First-principles data

With r2SCAN+rVV10, we obtain for InKCs2I4 (P2/m, monoclinic) a volume of 48.8 Å³ per atom.
With r²SCAN, we obtain for CrCaGe3 (P63/mmc, hexagonal) a volume of 18.8 Å³ per atom.
Calculations on CoSnGe (F-43m, cubic) with GGA-PBEsol yield a volume of 16.9 Å³ per atom.
Calculations on ZrSi3 (Cmcm, orthorhombic) with r²SCAN yield a volume of 16.9 Å³ per atom.